First-principles data

* CaSnSiO5 (space group C2/c, No. 15): optB86b-vdW cell volume (Z = 4) 394.6 Å³
* CuGeNS (space group P63mc, No. 186): DFT (PBEsol) cell volume (Z = 2) 156.6 Å³